Computed values

r2SCAN gives the V 2p photoelectron line of MoVO₂ in No. 7 (reference: vanadium, in space group 229) a BE relative to EF of 512.18 eV, a core-level binding energy shift of 0.08 eV, an initial-state contribution to the binding energy shift of 0.59 eV and a screening contribution to the core-level shift of -0.51 eV. r2SCAN gives the (1 1 0) surface plane of cubic Mn₇SrO₁₂ a surface energy σ of 1.18 J m-2. r2SCAN gives Pt5InAs in P4/mmm an interband contribution to ε2 at 3 eV of 14 and an interband contribution to ε2 at 5 eV of 6.9. r2SCAN+U predicts that Nb₂Mn₃ZnO₉ in No. 158 has a B0 of 152 GPa. r2SCAN+rVV10 gives Zn4(P2S6)3 in C2/m (at 300 K) an ω at 50% κph accumulation (100 nm grains) of 35 cm⁻¹ and an ω at 90% κph accumulation (100 nm grains) of 93 cm⁻¹. r2SCAN+U predicts that FeCo₂F₈ in No. 42 has an EFG tensor eigenvalue Vzz for Fe of -2.76 ×10²¹ V/m² and a (Vxx − Vyy)/Vzz at the Fe site of 0.67. r2SCAN predicts that CuPt₈Ba₃ in No. 160 has a nearest-neighbour bond length d(Pt–Cu) of 2.66 Å, a shortest Pt–Pt bond length of 2.71 Å and a nearest-neighbour bond length d(Ba–Pt) of 3.11 Å. rVV10 gives PbH₃Cl in No. 36 a V/N of 17.1 Å³ per atom. r2SCAN+U gives Fe4O5 in Cmcm a C11 of 364 GPa, a C12 of 140 GPa, a C13 of 126 GPa, a C22 of 290 GPa, a C23 of 116 GPa and a C33 of 293 GPa. r2SCAN+rVV10 gives InSr₂BaO in No. 123 a formation energy from the elements of -1.46 eV/atom. MACE-MPA-0 (machine-learned potential) gives MoHfTiSi₆ in No. 3 a lowest q = 0 optical phonon frequency ν_opt (minus sign if imaginary) of 124.1 cm⁻¹. r2SCAN+rVV10 gives OsTb₆I₁₀ in No. 2 (temperature: 300 K) a lattice contribution to the thermal conductivity along a within one grain of size 100 nm of 0.65 W/m·K, an intragrain lattice thermal conductivity along b for a grain size of 100 nm of 0.52 W/m·K and a single-grain lattice thermal conductivity κl (c axis, 100 nm grain) of 0.49 W/m·K. HSE06 with spin–orbit coupling gives p-type carriers in NbS₂Br₂ in No. 2 a S (300 K, doping 1e+18 cm⁻³) of 673 μV K⁻¹, a S (300 K, doping 1e+19 cm⁻³) of 474 μV K⁻¹, a S (300 K, doping 1e+20 cm⁻³) of 278 μV K⁻¹ and a S (300 K, doping 1e+21 cm⁻³) of 96 μV K⁻¹. PET-MAD-S 1.6 (machine-learned potential) gives ZnFr₂F₅ in No. 123 (uniaxially strained by +1% along [110]) (remark: without LO-TO splitting) a top zone-centre optical mode of 371 cm⁻¹. r2SCAN predicts that Mn₂CaP₂ in No. 164 (uniaxially strained by +0.75% along [0001]) (remark: without LO-TO splitting) has a top zone-centre optical mode of 354 cm⁻¹. r2SCAN predicts that SrGa2Sn in Pnma has an EFG tensor eigenvalue Vzz for Sr of -0.96 ×10²¹ V/m², a (Vxx − Vyy)/Vzz at the Sr site of 0.19, a modulus of the strontium nuclear quadrupole coupling e²Qq/h of 7.07 MHz, a max. NQR freq. (Sr) of 1.17 MHz, an EFG tensor eigenvalue Vzz for Sn of 10.1 ×10²¹ V/m² and a (Vxx − Vyy)/Vzz at the Sn site of 0.33. r2SCAN gives B8O in Cm a C46 of -19.5 GPa. HSE06 with spin–orbit coupling gives the junction between AlAs₁₋ₓSbₓ (x = 0.0625) and ZnS₁₋ₓTeₓ (x = 0.375) (substrate: GaAs(110)) a valence band step from ZnS₀.₆₂₅Te₀.₃₇₅ to AlAs₀.₉₃₇₅Sb₀.₀₆₂₅ of 0.299 eV, a calculated band gap Eg of AlAs₀.₉₃₇₅Sb₀.₀₆₂₅ of 1.765 eV and a calculated band gap Eg of ZnS₀.₆₂₅Te₀.₃₇₅ of 1.987 eV. r2SCAN gives Zr₅Mg in No. 123 a Zr 4d partial density of states at the Fermi level per eV per Zr atom of 1.15. AMSET without the carriers' screening of phonons (r2SCAN's bands fitted to HSE06's, with spin-orbit coupling) gives Ba₂CN₂F₂ in No. 64 (temperature: 900, bands: hse06, carriers: holes, doping: 19) an AMSET hole drift mobility at T = 900 K of 0.0 cm²/(V s), a hole mobility μh at 900 K along the second-highest-mobility axis (AMSET) of 0.0 cm²/(V s), a relative contribution of polar optical phonons to hole scattering in the pure crystal at 900 K of 96 %, an intrinsic hole–polar-phonon scattering rate at 900 K of 2267.3 per ps, an AMSET carrier mobility at a p-type doping level of 10¹⁹ cm⁻³ and T = 900 K of 0.0 cm²/(V s) and a hole conductivity σp from AMSET (10¹⁹ holes/cm³, 900 K) of 0.00 S/cm. r2SCAN gives AlPd₃Ca₂ in No. 166 a ratio of absorption cross-section to particle volume for a small sphere suspended in water at wavelengths of 400 to 700 nm of 27 μm²/μm³ and a ratio of absorption cross-section to particle volume for a small sphere suspended in water at wavelengths of 700 to 1350 nm of 3.7 μm²/μm³. r2SCAN with HSE06 band edges predicts that F_Se in ScAgSe₂ in No. 164 (at the chemical potential limit most favorable to the defect) has a defect formation energy at the valence band maximum (q = +1) of 0.74 eV, a defect formation energy at the valence band maximum (q = 0) of 2.07 eV and a defect formation energy at the valence band maximum (q = -1) of 3.04 eV. PBEsol gives SrBaF₂Br₂ in No. 99 a lowest q = 0 optical phonon frequency ν_opt (minus sign if imaginary) of 81.67 cm⁻¹. r2SCAN gives SnHgCu₂Se₂S₂ in No. 42 a ratio of bulk to shear moduli (K/G) of 2.87, a longitudinal acoustic velocity of 3.96 km s⁻¹, a vt of 1.93 km s⁻¹, a Debye sound velocity vD of 2.17 km s⁻¹, a Debye temp. of 227 K and a minimum lattice thermal conductivity of 0.54 W/m·K. r2SCAN+rVV10 predicts that HfCd in P4/nmm has a hafnium d-projected DOS at the Fermi energy of 0.66 per eV per Hf atom. r2SCAN predicts that CuBe31O32 in Fmm2 has a B0 of 209 GPa. r2SCAN predicts that AlSiO₄H phase Egg (temperature: 600 K) has a cubic anharmonic force as a percentage of the harmonic force at classical thermal displacements of 15, a four-phonon share of heat-carrying phonon scattering in per cent of 15 and a percentage of lattice thermal conductivity from wave-like tunnelling of 20. r2SCAN+rVV10 gives InCd₂RbCl₆ in No. 15 an energy above the ground-state hull of 78 meV/atom, an atomization energy per atom of 2.87 eV/atom and a volumetric mass density of 3.67 g cm⁻³. r2SCAN predicts that Co₇Mg₄Sb₆ in No. 229 has an EFG tensor eigenvalue Vzz for Mg of 2.32 ×10²¹ V/m², a (Vxx − Vyy)/Vzz at the Mg site of 0.02, a modulus of the magnesium nuclear quadrupole coupling e²Qq/h of 11.2 MHz, a max. NQR freq. (Mg) of 3.35 MHz, an EFG tensor eigenvalue Vzz for Sb of 2.52 ×10²¹ V/m² and a (Vxx − Vyy)/Vzz at the Sb site of 0.20. PBEsol predicts that FeNiMn2O6 in R3 (remark: not the ground state; doubtful: the cell isn't fully relaxed) has a formation energy from the elements of -1.41 eV/atom. r2SCAN gives Pd₂YCa₂ in No. 127 a color coordinate L* of 76, a redness (a*) of 4, a CIELAB b* of 6 and a chroma C* of 7. PBEsol gives Ca₂SiTe₄ in No. 74 (46% unlike-species pairs, Imma ordering) a formation energy from the elements of -0.66 eV/atom.